Crystal	Space group	Case	Method	Seebeck coefficient at 900 K (doping 1e+18 per cm³) [μV/K]	Seebeck coefficient at 900 K (doping 1e+19 per cm³) [μV/K]	Seebeck coefficient at 900 K (doping 1e+20 per cm³) [μV/K]	Seebeck coefficient at 900 K (doping 1e+21 per cm³) [μV/K]
orthorhombic NbAgCs2S4	Fddd, orthorhombic	conduction electrons	r2SCAN + SOC	-799	-600	-402	-206
K2NiF4-type calcium orthogermanate	-	holes	HSE06 + SOC	773	575	378	190